Computed values

With DFT-HSE06, we obtain for substitutional P on the S site in orthorhombic Cs2CdS2 [No. 72] (sublattice concentration 1/12) a unit-cell parameter a of 7.506 angstrom, a unit-cell edge length b of 14.01 angstrom, a c-axis length of 6.800 angstrom, a ⟨dNN⟩ (dopant site, 2-fold coordination) of 2.605 angstrom and a change in average atomic volume of 0.713 %.

With DFT-PBEsol, we obtain for InHf2Zr3N4 [C2/m] a DOS near EF (about ±0.4 eV) of 0.511 states/eV per atom and a mixing energy relative to InHf5N4 and InZr5N4 in the C2/m structure of -6.042 meV atom⁻¹.

Calculations on a triclinic NaPrF4(-111) slab [No. 1] with band alignment in G0W0 (on r2SCAN's bands) (remark: 4f levels left out) yield a surface ionisation potential of the most stable crystal face from one-shot GW of 11.52 eV and an EA (G0W0, most stable surface) of -0.20 eV.

With DFT-r2SCAN, we obtain for hexagonal ZrNi6Si4 [No. 187] a NN Ni–Si separation of 2.24 angstrom and a NN Zr–Si separation of 2.83 angstrom.

With DFT-PBEsol, we obtain for AgAuZnGeTe4 [I-4] a min. optical phonon freq. at Γ (imag. as negative) of 23.62 1/cm.

With r2SCAN+U shifted to the HSE06 gap, we obtain for U2O2Cl5 [Cmmm] a refractive index along the a axis at 589 nm of 0.00, a n (E ∥ b, λ = 589 nm) of 1.54 and a refractive index along the c axis at 589 nm of 1.92.

With BLYP, we obtain for BaB6 [Pm-3m] an elastic constant C33 of 357 GPa, an elastic constant C44 of 102 GPa and an elastic constant C66 of 102 GPa.

Calculations on rhombohedral Sc7NCl12 [No. 148] with DFT-r2SCAN yield a ΔEf of -2.23 eV atom⁻¹.

With HSE06 + spin-orbit coupling, we obtain for conduction electrons in GaSb a Seebeck coefficient S at T = 300 K and doping concentration 1e+18 cm⁻³ of -188 μV K⁻¹, a Seebeck coefficient S at T = 300 K and doping concentration 1e+19 cm⁻³ of -171 μV K⁻¹ and a Seebeck coefficient S at T = 300 K and doping concentration 1e+20 cm⁻³ of -78 μV K⁻¹.

With DFT-r2SCAN, we obtain for monoclinic K3Bi2(PO4)3 [No. 15] an effective mass of electrons of 1.40 m_e.

Calculations on monoclinic TlCrF4 [No. 15] with r2SCAN+U yield an rms atomic displacement of thallium per Cartesian direction at 298 K of 0.176 angstrom, an rms atomic displacement of chromium per Cartesian direction at 298 K of 0.082 angstrom and an rms atomic displacement of fluorine per Cartesian direction at 298 K of 0.126 angstrom.

With DFT-PBEsol, we obtain for Au4Zn3 [I4/mmm] a ΔEf of -0.16 eV atom⁻¹.

With DFT-r2SCAN, we obtain for hexagonal Zr6CuSn2 [No. 189] an imaginary part of the interband dielectric function at 0.5 eV of 56, an imaginary part of the interband dielectric function at 0.75 eV of 30, an imaginary part of the interband dielectric function at 1 eV of 24, an imaginary part of the interband dielectric function at 1.25 eV of 23, an imaginary part of the interband dielectric function at 1.5 eV of 29 and an imaginary part of the interband dielectric function at 2 eV of 19.

With r2SCAN+U, we obtain for cubic CuVF3 [No. 216] a largest local moment of 1.90 μ_B, a net magnetization of 0.41 T, an abs((N_↑ − N_↓)/(N_↑ + N_↓)) at EF of 100 % and an energetic preference for ferromagnetism over the lowest-lying alternative ordering of 7 meV per magnetic atom.

With DFT-r2SCAN, we obtain for orthorhombic V6MoFe5 [No. 71] a slope of ln(magnetic moment) vs. ln(volume) of 2.97 and a B of 120 GPa.

With DFT (LDA), we obtain for an orthorhombic TiPt2(010) slab [No. 71] (11.3 Å thick layer) a DOS near EF (about ±0.2 eV) of 0.879 states/eV per atom.